{"formula": "BaGdSb", "sg": "P4/nmm", "case": "(001) surface", "xc": "r2SCAN", "surface formation energy [J/m2]": 0.30}
{"formula": "gold monosulfide (AuS)", "sg": "C2/m, No. 12", "xc": "r2SCAN+rVV10", "dE_g/dP [meV/GPa]": -84.5, "calculated volumetric deformation potential of the energy gap [eV]": 2.77, "calculated logarithmic volume derivative of the minimum direct bandgap [eV]": 0.26, "bulk modulus [GPa]": 32.8}
{"formula": "ordered Hf₀.₂Zr₀.₈C", "sg": "I4/mmm, No. 139", "xc": "r2SCAN", "ħω_max [meV]": 84}
{"formula": "Pt2 Sn1 Y1", "sg": "P6₃/mmc, No. 194", "case": "(0001) slab, terminated by half a layer of Pt over Sn and, on the other side, terminated by half a layer of Pt over Y", "xc": "r2SCAN", "average surface energy [J/m2]": 1.38, "average isotropic surface stress (positive = tensile) [N/m]": 1.2}
{"formula": "Nb1 O4 Sn1", "sg": "Cm, No. 8", "case": "119Sn Mössbauer effect", "xc": "r2SCAN", "average isomer shift relative to CaSnO₃ or SnO₂ [mm/s]": 1.95}
{"formula": "Br4 Cl3 F1 Tl8", "sg": "C2/m, No. 12", "xc": "r2SCAN+rVV10", "main component Vzz of the EFG tensor at F [×10²¹ V/m²]": -1.18, "EFG asymmetry parameter η at the F site": 0.10}
{"formula": "Be1 Eu1 Gd2 O5", "sg": "P2₁/c, No. 14", "xc": "r2SCAN", "heat of formation [eV/atom]": -3.42}
{"formula": "FeNO2F6", "sg": "Cmmm", "case": "at 6 GPa", "xc": "r2SCAN+D3(BJ)", "highest spin moment of any atom [Bohr magnetons]": 2.355}
{"formula": "KAg2MoBr8", "sg": "P-1", "xc": "r2SCAN+U+rVV10", "Br 4p electron count per atom (filled states)": 5.4, "centre of gravity of the occupied Br 4p states with respect to the Fermi energy [eV]": -2.25}
{"formula": "Heusler Rh₂CuSn", "sg": "Fm3̄m, No. 225", "xc": "r2SCAN", "heat of formation [eV/atom]": -0.37}
{"formula": "Sc3RhCo2Ge3", "sg": "Amm2", "xc": "vdW-DF-cx", "remark": "doubtful: it includes the strain energy of another functional's geometry", "heat of formation [eV/atom]": -0.83}
{"formula": "Cd3 Se1 Te2", "sg": "Cc, No. 9", "case": "vacant cadmium site, 4a site, fractional coordinates 0.02, 0.42, 0.02, growth limit where the defect forms most readily", "xc": "r2SCAN+rVV10 with HSE06 band edges", "midgap formation energy [eV]": 1.37}
{"formula": "Ba1 Ca1 Ni1 Sr2", "sg": "P4/mmm, No. 123", "xc": "r2SCAN", "C11 [GPa]": 31.6, "C12 [GPa]": 10.6, "C13 [GPa]": 13.8, "C33 [GPa]": 28.9, "C44 [GPa]": 12.6, "C66 [GPa]": 10.9}
{"formula": "Ba12FeSi3S20", "sg": "Pm", "xc": "r2SCAN+rVV10", "E_hull [meV/atom]": 4, "E_coh per atom [eV/atom]": 4.98, "ρ [g/cm³]": 4.17}
{"formula": "α-zirconium(II) iodide", "case": "electron carriers", "xc": "r2SCAN+SOC", "remark": "The undoped crystal's own electrons and holes change the coefficient by 10 μV/K or more up to 10¹⁸ per cm³ at 300 K, up to 10²⁰ at 600 K and up to 10²⁰ at 900 K, and the second set's often at heavier doping and lower temperature too. Those values hang on the gap, and on giving electrons and holes the same relaxation time. r2SCAN usually makes a gap too narrow", "absolute Seebeck coefficient S(T = 300 K) at doping level N = 1e+18 cm⁻³ [μV/K]": -493, "absolute Seebeck coefficient S(T = 300 K) at doping level N = 1e+19 cm⁻³ [μV/K]": -430, "absolute Seebeck coefficient S(T = 300 K) at doping level N = 1e+20 cm⁻³ [μV/K]": -240, "absolute Seebeck coefficient S(T = 300 K) at doping level N = 1e+21 cm⁻³ [μV/K]": -84}
{"formula": "lithium aluminum nitride (Li₃AlN₂)", "sg": "Ia3̄, No. 206", "xc": "r2SCAN+rVV10", "weighted surface energy of the Wulff shape [J/m2]": 1.28, "flatness of the equilibrium crystal shape": 1, "Wulff shape elongation": 1, "formation energy ΔEf for a 5 nm crystallite [eV/atom]": -0.926}